Calculated properties

[r²SCAN + spin-orbit coupling] Nb₃Fe₈Pt (P3m1): mL(Pt) with spins along the c direction = 0.082 Bohr magnetons, orbital contribution to the Pt magnetic moment with spins oriented along the a axis = 0.099 Bohr magnetons
[r²SCAN + spin-orbit coupling] Fe₂CoPt₃ (Cmmm): mL(Co) with spins along the c direction = 0.085 Bohr magnetons
[r²SCAN + spin-orbit coupling] Hf₆CrTe₂ (P6̄2m): mL(Cr) with spins along the c direction = -0.088 Bohr magnetons, μ_orb of Cr (spins ∥ [120]) = -0.097 Bohr magnetons
[r²SCAN + spin-orbit coupling] ScCrB4 (Pbam): orbital contribution to the Cr magnetic moment with spins oriented along the a axis = -0.013 Bohr magnetons, μ_orb of Cr (spins ∥ b) = -0.013 Bohr magnetons
[r²SCAN + spin-orbit coupling] Bi₂ZnMnO₆ (P4mm): mL(Mn) with spins along the c direction = -0.022 Bohr magnetons
[r²SCAN + spin-orbit coupling] VFe₄Ga (C2/m): μ_orb of V (spins ∥ b) = -0.030 Bohr magnetons
[r²SCAN + spin-orbit coupling] Fe₂CrGe (F4̄3m): orbital contribution to the Cr magnetic moment with spins oriented along the a axis = -0.009 Bohr magnetons
[r²SCAN + spin-orbit coupling] Cs₂TlMoCl₆ (Fm3̄m): μ_orb of Mo (spins ∥ [1 1 1̄]) = -0.060 Bohr magnetons, μ_orb of Mo (spins ∥ [1 1̄ 0]) = -0.060 Bohr magnetons
[r²SCAN + spin-orbit coupling] TiCo4Ga3 (I4/mmm): mL(Co) with spins along the c direction = 0.032 Bohr magnetons, orbital contribution to the Co magnetic moment with spins oriented along the a axis = 0.034 Bohr magnetons
[r²SCAN + spin-orbit coupling] ScMn₃Ni₈ (P3m1): mL(Sc) with spins along the c direction = -0.003 Bohr magnetons, orbital contribution to the Sc magnetic moment with spins oriented along the a axis = -0.003 Bohr magnetons
[r²SCAN + spin-orbit coupling] MgCdCr₄Se₈ (F4̄3m): orbital contribution to the Cr magnetic moment with spins oriented along the a axis = -0.004 Bohr magnetons
[r²SCAN + spin-orbit coupling] TiMo₃Fe₈ (P3m1): mL(Ti) with spins along the c direction = -0.005 Bohr magnetons
[r²SCAN + spin-orbit coupling] Ti₃VRu₂ (P4/mmm): mL(V) with spins along the c direction = -0.022 Bohr magnetons, orbital contribution to the V magnetic moment with spins oriented along the a axis = -0.019 Bohr magnetons
[r²SCAN + spin-orbit coupling] WFeCo₂ (P4/mmm): mL(Fe) with spins along the c direction = 0.070 Bohr magnetons, mL(Co) with spins along the c direction = 0.002 Bohr magnetons
[r²SCAN + spin-orbit coupling] CrTa3Se6 (P6322): mL(Cr) with spins along the c direction = 0.012 Bohr magnetons, mL(Se) with spins along the c direction = 0.002 Bohr magnetons, μ_orb of Cr (spins ∥ [120]) = 0.041 Bohr magnetons, μ_orb of Se (spins ∥ [120]) = 0.004 Bohr magnetons
[r²SCAN + spin-orbit coupling] Ti2VMn5B2 (P4/mbm): mL(Ti) with spins along the c direction = -0.008 Bohr magnetons, mL(V) with spins along the c direction = -0.015 Bohr magnetons, orbital contribution to the Ti magnetic moment with spins oriented along the a axis = -0.007 Bohr magnetons, orbital contribution to the V magnetic moment with spins oriented along the a axis = -0.018 Bohr magnetons